At the r2SCAN+rVV10 level, Y8GeTe4Se3 (space group R-3m) shows a shear modulus of elasticity of 42.3 GPa, a tensile modulus of 106 GPa, a Poisson ratio (ν) of 0.26, a crystallographic density Dx of 5.99 g/cm³, a bulk modulus under hydrostatic loading of 72.6 GPa and a Ranganathan–Ostoja-Starzewski anisotropy index of 1.4.